First-principles data

PBEsol predicts that YCuMnGe2 [I-4m2, No. 119] has a conventional cell volume (10 atoms) of 166.3 Å³. r2SCAN gives Mn2OCl4 [P-1, No. 2] a volume of the conventional unit cell of 149.5 Å³, a number of formula units Z of 1 and a volume per atom of 21.35 Å³. Stillinger-Weber (force field) gives Cd2ZnSe3 [P3m1, No. 156] a unit cell volume (6 atoms) of 155.4 Å³. r2SCAN gives La2IrIn8 [P4/mmm, No. 123] a volume of the unit cell of 278.3 Å³, a number of formula units Z of 1 and a volume per atom of 25.30 Å³. HSE06 predicts that W2MnPd9 [P4/mmm, No. 123] has a volume of the conventional unit cell of 179.7 Å³ and a number of formula units Z of 1. r2SCAN+SOC predicts that La2Pd4GaAl3 [P-4m2, No. 115] has a conventional cell volume (10 atoms) of 196.8 Å³. r2SCAN gives Na3O(OH) [Pnma, No. 62] a unit cell volume of 304.8 Å³ and a number of atoms in the cell of 24. LDA gives B20 MnSi [P213, No. 198] (remark: doubtful) a unit cell volume (8 atoms) of 87.11 Å³ and a volume per atom of 10.89 Å³. PBEsol gives Mn2Ni3Au3 [P-4m2, No. 115] a volume of the unit cell (Z = 1) of 108.5 Å³. PBE gives TbCo9Si4 [I4/mcm, No. 140] a conventional cell volume (56 atoms) of 677.0 Å³. LDA predicts that Pb4S3Se [Pmmm, No. 47] has a volume of the conventional unit cell of 205.6 Å³ and a number of formula units Z of 1. CHGNet 0.3.0 (machine-learned potential) predicts that BaSnF6 [R-3] (remark: doubtful: it relaxed to a cell whose proportions differ from the given one's by over 8%) has a volume of the conventional unit cell (hexagonal axes) of 479.4 Å³ and a number of atoms in the cell of 24. PBE predicts that MgAl [R-3m, No. 166] has a unit cell volume (hexagonal axes) of 119.5 Å³ and a number of formula units Z of 3. r2SCAN predicts that BaAg2SiTe2SSe [Cm, No. 8] has a unit cell volume (16 atoms) of 456.1 Å³. r2SCAN gives NiCu5Zn4 [P4/mmm, No. 123] a conventional cell volume (Z = 1) of 121.0 Å³. r2SCAN predicts that LiSrSb [P63/mmc, No. 194] has a cell volume V (Z = 2) of 169.0 Å³. HSE06 predicts that PbSiP2 [I-42d, No. 122] has a unit cell volume of 359.1 Å³ and a number of formula units Z of 4. PET-MAD-S 1.6+D3(BJ) (machine-learned potential) gives CaZnBiH [P3m1, No. 156] a cell volume V of 80.27 Å³ and a number of atoms in the cell of 4. HSE06 gives Cs24Cr7NbO28 [P1, No. 1] a unit cell volume (Z = 1) of 1450 Å³ and a volume per atom of 24.17 Å³. PBE gives Si3Sb4 [P63/m, No. 176] a conventional cell volume of 461.1 Å³ and a number of atoms in the cell of 14. r2SCAN+rVV10 predicts that Ba2ZrO3F2 [I-4m2, No. 119] has a volume of the unit cell (Z = 2) of 270.6 Å³ and a volume per atom of 16.91 Å³. HSEsol gives ordered In0.2Al0.8N [Cmc21, No. 36] a cell volume of 442.8 Å³ and a number of atoms in the cell of 40. MACE-MPA-0 (machine-learned potential) gives YAlSbAsO8 [I-4m2, No. 119] a volume of the unit cell of 303.7 Å³ and a number of formula units Z of 2. OFR2 predicts that GePb2Si2C4Sn [P1, No. 1] has a cell volume V of 161.6 Å³ and a number of formula units Z of 1. PBEsol predicts that SnGeSTe [R3m] has a conventional cell volume (hexagonal axes, 12 atoms) of 300.7 Å³. optB88-vdW predicts that MnCo [Pmma, No. 51] has a volume of the unit cell of 41.20 Å³, a number of atoms in the cell of 4 and a volume per atom of 10.30 Å³. r2SCAN+rVV10 gives Lu2Pt2BiSb [I-42d] a cell volume of 556.3 Å³ and a number of atoms in the cell of 24. SevenNet-0 (machine-learned potential) predicts that V2GeSn [R3m, No. 160] has a cell volume V (hexagonal axes) of 233.2 Å³, a number of formula units Z of 3 and a volume per atom of 19.44 Å³. r2SCAN gives Sr2(SO4)F2 [I-42m] a unit cell volume (18 atoms) of 273.6 Å³ and a volume per atom of 15.20 Å³. r2SCAN+rVV10 gives YHI [R-3m, No. 166] a unit cell volume (hexagonal axes) of 419.0 Å³ and a number of atoms in the cell of 18. r2SCAN+rVV10 gives BaAuBi [P63/mmc] a conventional cell volume (6 atoms) of 193.4 Å³. BLYP predicts that gamma-CuBr [F-43m] has a unit cell volume of 202.5 Å³, a number of atoms in the cell of 8 and a volume per atom of 25.31 Å³.